Within DFT-r2SCAN, orthorhombic PON in I212121, No. 24 (remark: signs depend on the cell's orientation) is found to have an electro-optic coefficient r52 of 1.68 pm/V, an electro-optic coefficient r63 of 1.44 pm/V and an electro-optic coefficient r41 of 1.23 pm/V.
Within r2SCAN+rVV10, orthorhombic HfMnSe3 in Ama2, No. 40 is found to have an electron effective mass m* (in-plane) of 0.57 m_0, an electron density-of-states effective mass of 2.0 m_0, an effective density of states for electrons at T = 300 K of 7.3e+19 cm⁻³, an energy distance to the next-lowest conduction band with the same spin orientation of 0.19 eV, an effective mass of holes of 1.4 m_0 and a hole mass m_h along the layers of 1.6 m_0.
EuNiAtO6 in P312 was studied in DFT-HSE06, where its largest sphere-integrated Eu moment magnitude equals 5.92 Bohr magnetons and its largest sphere-integrated Ni moment magnitude equals 1.71 Bohr magnetons.
Within r2SCAN+rVV10, monoclinic InBiSeS2 in P21/m, No. 11 is found to have a bulk modulus B of 36 GPa.
Within r2SCAN+rVV10 shifted to the HSE06 gap, C3H4N6O4 in Pna21 is found to have a n_a(589 nm) of 2.37, a n_b(589 nm) of 2.11 and a refractive index along the c axis at 589 nm of 2.61.
Within DFT-r2SCAN, tetragonal CdPb6Se7 in I4/mmm, No. 139 is found to have an average volume per atom of 29 A^3/atom.
Within r2SCAN+rVV10, Cs2Cd3Te4 in Ibam is found to have a bulk modulus B of 20 GPa.
Within DFT-r2SCAN, the fluorite-type Sn2Pt(331) surface in Fm-3m, No. 225 is found to have an E_surf of 0.7 J/m2.
C19H14IN in P-1 was studied in r2SCAN+rVV10, where its electron effective mass equals 10.00 m_0.
Within DFT-r2SCAN, tetragonal InAuZr6 in P4/mmm, No. 123 is found to have a ρλ product along the least favorable axis of 19.5 ×10⁻¹⁶ Ω m².
BaCa2Sb2 in P-3m1 was studied in r2SCAN+rVV10, where its bulk modulus B equals 33 GPa.
Within r2SCAN with HSE06 band edges, Se on P's site in PdP2 in C2/c (in the growth that favours it most) (remark: further charges may be stable) is found to have a formation energy at the VBM for charge state +1 of 0.04 eV, a formation energy at the VBM for charge state 0 of 1.04 eV and a formation energy at the VBM for charge state -1 of 2.37 eV.
Within DFT-HSE06, KCoMoS3 in P21/m is found to have a theoretical VBM–CBM gap of 1.5 eV.
Measurements on CrI3 (phase not stated) find a Curie temperature of 61 K (bulk, approximate) and a Curie-Weiss temperature of 70 K (fit above about 80 K). Within r2SCAN+U+rVV10, CrI3 in R-3 is found to have a Curie transition temperature of 101 K, a T_MF of 149 K, a Curie–Weiss temperature of 149 K, a magnon energy bandwidth of 42 meV, a stiffness constant D in the magnon dispersion E = Dq² of 103 meV Å² and a micromagnetic exchange stiffness of 0.90 pJ/m.
tetragonal Be2NpSi2 in P4/nmm, No. 129 was studied in DFT-r2SCAN, where its μ_0M_s equals 0.65 T and its spin polarization at E_F equals 33 %.
W3Si2O13 in R-3 was studied in DFT-r2SCAN, where its average volume per atom equals 14 A^3/atom.